Computed values

[SevenNet-l3i5 (machine-learned potential)] tetragonal Ca2ZrHfO6 (P4/mmm, tetragonal): volume of the conventional unit cell (10 atoms) = 141.2 Å³
[GGA-PBEsol] monoclinic In2GaAs3 (Cc, monoclinic): volume of the conventional unit cell = 630.5 Å³, number of atoms in the cell = 24
[HSE] rhombohedral PbSb2Te4 (R-3m, rhombohedral): volume of the conventional unit cell (hexagonal axes) = 709.0 Å³, number of atoms in the cell = 21, volume per atom = 33.76 Å³
[PET-MAD-S 1.6 (machine-learned potential)] Ge-II: volume of the conventional unit cell = 74.85 Å³, number of atoms in the cell = 4, volume per atom = 18.71 Å³
[r²SCAN] Ni6Pt5 (P1): volume of the conventional unit cell (Z = 1) = 143.2 Å³
[HSE] PbZn3SSe3 (P3m1): volume of the conventional unit cell = 204.2 Å³, number of atoms in the cell = 8
[r2SCAN+rVV10] LiScO2 (Pnma): volume of the conventional unit cell (Z = 4) = 160.3 Å³
[r2SCAN+rVV10] monoclinic Ta4MoSe10 (Cm, monoclinic): volume of the conventional unit cell = 657.0 Å³, number of atoms in the cell = 30
[r²SCAN] BaSrZr2O6 (P4/mmm): volume of the conventional unit cell = 145.9 Å³, number of formula units Z = 1, volume per atom = 14.59 Å³
[PBEsol+D3] orthorhombic Ga3P2As (Imm2, orthorhombic): volume of the conventional unit cell (12 atoms) = 251.7 Å³
[GGA-PBEsol] orthorhombic MnAu2In (Pmmm, orthorhombic): volume of the conventional unit cell (Z = 1) = 69.28 Å³, volume per atom = 17.32 Å³
[OFR2] tetragonal MgNiSi (P4/nmm, tetragonal): volume of the conventional unit cell = 88.20 Å³, number of atoms in the cell = 6
[LDA] monoclinic Sc3BiSeTe5 (Cm, monoclinic): volume of the conventional unit cell (Z = 2) = 569.8 Å³, volume per atom = 28.49 Å³
[rev-vdW-DF2] trigonal Ge2SbBiTe5 (P3m1, trigonal): volume of the conventional unit cell = 276.2 Å³, number of atoms in the cell = 9
[LDA] monoclinic BaSnS2 (P21/c, monoclinic): volume of the conventional unit cell = 430.1 Å³, number of formula units Z = 4, volume per atom = 26.88 Å³
[GGA-PBEsol] Mg3ZnSn2O8 (R-3m): volume of the conventional unit cell (hexagonal axes) = 476.8 Å³, number of formula units Z = 3
[r²SCAN] orthorhombic GaZr3N3 (Pbcm, orthorhombic): volume of the conventional unit cell = 390.0 Å³, number of formula units Z = 4, volume per atom = 13.93 Å³
[r²SCAN] orthorhombic Ti3Mo2Si3 (Amm2, orthorhombic): volume of the conventional unit cell (Z = 4) = 471.7 Å³, volume per atom = 14.74 Å³
[GGA-PBE] spinel MgV2O4: volume of the conventional unit cell (56 atoms) = 597.5 Å³
[PET-OMat-S (machine-learned potential)] monoclinic BiFeO3 (C2/m, monoclinic) (remark: not the ground state): volume of the conventional unit cell = 763.5 Å³, number of atoms in the cell = 60
[GGA-PBEsol] monoclinic La4Zn4Al3In (Pm, monoclinic): volume of the conventional unit cell = 273.2 Å³, number of atoms in the cell = 12
[r2SCAN+U] rhombohedral LiFe3O6 (R3, rhombohedral): volume of the conventional unit cell (hexagonal axes) = 291.0 Å³, number of formula units Z = 3
[GGA-PBEsol] monoclinic Y4P4TeSe3 (Cm, monoclinic): volume of the conventional unit cell = 506.4 Å³, number of atoms in the cell = 24
[PET-OMat-S (machine-learned potential)] triclinic AuAlSeS (P-1, triclinic): volume of the conventional unit cell (Z = 2) = 168.2 Å³